When SnGe3Te4 (space group R3m) is calculated with LDA, the unit cell volume (hexagonal axes) is 642.6 Å³ and the number of atoms in the cell is 24.